First-principles data

Within r2SCAN with HSE06 band edges, an AuSr/amorphous HfO₂ stack (remark: a learned potential made the glass; doubtful) is found to have a p-SBH of 4.52 eV.
largely disordered Sc3Cd on amorphous ZrO2 with 2 O/nm² between them was studied in r2SCAN with HSE06 band edges (remark: a learned potential made the glass; doubtful), where its p-SBH equals 4.369 eV.
Within r2SCAN with HSE06 band edges, an Au₃W/amorphous Al₂O₃ stack (remark: a learned potential made the glass; doubtful) is found to have a p-SBH of 3.538 eV.
Within r2SCAN with HSE06 band edges, a largely disordered CuNb/amorphous HfSiO₄ stack, with 7 O/nm² at the interface (remark: a learned potential made the glass; doubtful) is found to have a p-SBH of 3.926 eV.
Within r2SCAN with HSE06 band edges, a Cr₃W/amorphous HfO₂ stack (remark: a learned potential made the glass; doubtful) is found to have a p-SBH of 3.966 eV.
largely disordered Ba3Al on amorphous HfO2 with 4.5 O/nm² between them was studied in r2SCAN with HSE06 band edges (remark: a learned potential made the glass; doubtful), where its p-SBH equals 4.708 eV.
Within r2SCAN with hybrid band edges, amorphous Tm0.8Y0.2O1.5 on GaN (remark: a learned potential made the glass; 4f levels left out) is found to have a valence band step from Tm₀.₈Y₀.₂O₁.₅ to GaN of 1.368 eV.
Within r2SCAN+rVV10 with HSE06 band edges, Pb₂ZrTiO₆(110) [perovskite (100)] with a Ho(101̄0) overlayer (remark: this method failed a lab check: a barrier's change between two metals on one substrate; 4f levels left out) is found to have a p-SBH of 2.96 eV.
Within r2SCAN with hybrid band edges, amorphous Si0.9Nb0.1O2.05 on 4H-SiC (remark: a learned potential made the glass) is found to have a valence band step from Si₀.₉Nb₀.₁O₂.₀₅ to 4H-SiC of 3.69 eV.
RuTi on amorphous HfSiO4 was studied in r2SCAN with HSE06 band edges (remark: a learned potential made the glass; doubtful), where its p-SBH equals 4.658 eV.
a crystalline MoW/amorphous ZrO₂ stack was studied in r2SCAN with HSE06 band edges (remark: a learned potential made the glass; doubtful), where its p-SBH equals 3.897 eV.
Within r2SCAN+rVV10 with HSE06 band edges, monolayer BiOI on VS2 (remark: this method failed a lab check: a barrier's change between two contacts, against spectra) is found to have a p-SBH of 1.26 eV.
crystalline Ta3ZrC4 on amorphous HfO2 with 7 O/nm² between them was studied in r2SCAN with HSE06 band edges (remark: a learned potential made the glass; doubtful), where its p-SBH equals 4.042 eV.
a crystalline TiZrN₂/amorphous Al₂O₃ stack, with 7 O/nm² at the interface was studied in r2SCAN with HSE06 band edges (remark: a learned potential made the glass; doubtful), where its p-SBH equals 2.994 eV.
Within r2SCAN with HSE06 band edges, a largely disordered AlPt/amorphous HfO₂ stack (remark: a learned potential made the glass; doubtful) is found to have a p-SBH of 4.241 eV.